Simulation summary

HfIrSi (Pnma, #62)
functional: r²SCAN with the coupling to phonons
r2SCAN Sommerfeld coefficient: 7.57 mJ/(mol K²)